Simulation summary

Calculations on tetragonal Sc2Ir5ZnB2 [P4/mbm] with r2SCAN yield a product of resistivity and electron mean free path along the least favourable axis of 28.5 ×10⁻¹⁶ Ω m². With r2SCAN, we obtain for Ba2PdGa3 [Pmm2] a product of resistivity and electron mean free path along the least favourable axis of 311 ×10⁻¹⁶ Ω m².